Computed values

MnCo5Ga4 (P4/mmm), temperature: 300
functional: r²SCAN
remark: without scattering by electrons or spins; metallic, and in good metals electrons carry most of the heat; the lattice part leaves out scattering by electrons, so may be too high
LTC in the direction of easiest heat flow at 300 K from the phonon Boltzmann equation at the r2SCAN level: 19.37 W/m-K
isotopically pure average lattice thermal conductivity at 300 K (r2SCAN, BTE): 17.94 W/m-K
r2SCAN-BTE κl ∥ a at 300 K: 19.37 W/m-K
BTE-calculated b-direction phonon thermal conductivity κph at 300 K in r2SCAN: 19.37 W/m-K
lattice thermal conductivity along the c axis at 300 K (BTE, r2SCAN): 14.20 W/m-K

hafnium germanate (I4₁/amd), temperature: 300
functional: r²SCAN
LTC in the direction of easiest heat flow at 300 K from the phonon Boltzmann equation at the r2SCAN level: 14.35 W/m-K
isotopically pure average lattice thermal conductivity at 300 K (r2SCAN, BTE): 13.05 W/m-K
four-phonon scattering fraction for heat-carrying modes at 300 K from the Boltzmann transport equation with r2SCAN: 4.1 %
phonon mean free path at which the normalized cumulative κL reaches 0.5 (BTE with r2SCAN, T = 300 K): 49.2 nm
r2SCAN-BTE κl ∥ a at 300 K: 12.26 W/m-K
BTE-calculated b-direction phonon thermal conductivity κph at 300 K in r2SCAN: 12.26 W/m-K